DFT results

Gd3SSc (Pm-3m, #221) by r²SCAN → unit cell volume 152.7 Å³, number of atoms in the cell 5
GeNbTa (Fmmm, #69) by HISS+SOC → unit cell volume 399.6 Å³, number of atoms in the cell 24